At the DFT (r2SCAN) level, Pd₃CuAl [#63] shows an interband ε2 at 3 eV of 9.1 and an interband ε2 at 5 eV of 4.8.
According to DFT (r2SCAN), Ge₃Se₂S [#12] has an interband ε2 at 0.5 eV of 7.0, an interband ε2 at 0.75 eV of 14, an interband ε2 at 1 eV of 21, an interband ε2 at 1.25 eV of 34, an interband ε2 at 1.5 eV of 48 and an interband ε2 at 2 eV of 54.
At the DFT (r2SCAN) level, SrAgF₆ [#166] shows an interband ε2 at 3 eV of 6.2 and an interband ε2 at 5 eV of 1.7.
According to DFT (r2SCAN), Li2CdSb [Fm-3m] has an interband ε2 at 0.5 eV of 0.00, an interband ε2 at 0.75 eV of 0.00, an interband ε2 at 1 eV of 0.01, an interband ε2 at 1.25 eV of 1.2, an interband ε2 at 1.5 eV of 5.1 and an interband ε2 at 2 eV of 16.
According to DFT (r2SCAN), Ca₂AuSn [#123] has an interband ε2 at 3 eV of 7.0 and an interband ε2 at 5 eV of 4.4.
According to DFT (r2SCAN), PtHg₄ [#229] has an interband ε2 at 3 eV of 8.7 and an interband ε2 at 5 eV of 6.3.
According to DFT (r2SCAN), La₂In₃Al₂ [#12] has an interband ε2 at 3 eV of 15 and an interband ε2 at 5 eV of 7.0.
At the DFT (r2SCAN) level, Ti3Co2Pt [P4/mmm] shows an interband ε2 at 0.5 eV of 55, an interband ε2 at 0.75 eV of 38, an interband ε2 at 1 eV of 24, an interband ε2 at 1.25 eV of 19, an interband ε2 at 1.5 eV of 15 and an interband ε2 at 2 eV of 17.
According to DFT (r2SCAN), ordered Ga₀.₅Al₀.₅ [#12] has an interband ε2 at 0.5 eV of 50, an interband ε2 at 0.75 eV of 51, an interband ε2 at 1 eV of 59, an interband ε2 at 1.25 eV of 72, an interband ε2 at 1.5 eV of 39 and an interband ε2 at 2 eV of 14.
According to DFT (r2SCAN), MgRh2Ge2 [I4/mmm] has an interband ε2 at 0.5 eV of 27, an interband ε2 at 0.75 eV of 32, an interband ε2 at 1 eV of 21, an interband ε2 at 1.25 eV of 13, an interband ε2 at 1.5 eV of 16 and an interband ε2 at 2 eV of 23.
At the DFT (r2SCAN) level, SrIr2In2 [P21/m] shows an interband ε2 at 0.5 eV of 51, an interband ε2 at 0.75 eV of 39, an interband ε2 at 1 eV of 37, an interband ε2 at 1.25 eV of 34, an interband ε2 at 1.5 eV of 29 and an interband ε2 at 2 eV of 19.
According to DFT (r2SCAN), Ir₅B₄ [#194] has an interband ε2 at 3 eV of 18 and an interband ε2 at 5 eV of 14.
At the DFT (r2SCAN) level, Hf₄C₂N [#12] shows an interband ε2 at 0.5 eV of 31, an interband ε2 at 0.75 eV of 28, an interband ε2 at 1 eV of 21, an interband ε2 at 1.25 eV of 19, an interband ε2 at 1.5 eV of 17 and an interband ε2 at 2 eV of 11.
At the DFT (r2SCAN) level, Zr₄Co₃Al₁₆ [#123] shows an interband ε2 at 0.5 eV of 46, an interband ε2 at 0.75 eV of 40, an interband ε2 at 1 eV of 38, an interband ε2 at 1.25 eV of 32, an interband ε2 at 1.5 eV of 27 and an interband ε2 at 2 eV of 20.
According to DFT (r2SCAN), Y₄CuC₂S [#187] has an interband ε2 at 0.5 eV of 4.7, an interband ε2 at 0.75 eV of 6.0, an interband ε2 at 1 eV of 3.4, an interband ε2 at 1.25 eV of 9.9, an interband ε2 at 1.5 eV of 7.5 and an interband ε2 at 2 eV of 14.
At the DFT (r2SCAN) level, Ca₂Ir₂In₃ [#12] shows an interband ε2 at 3 eV of 12 and an interband ε2 at 5 eV of 6.0.